Calculated properties

- cubic Ta$_{4}$Ir$_{4}$Sr$_{4}$Ba$_{3}$KO$_{24}$ (P$\bar{4}$3m): r2SCAN cell volume V 516.0 Å³, number of formula units Z 1
- ThAl12 (I4/mmm): r2SCAN cell volume V 450.6 Å³, number of atoms in the cell 26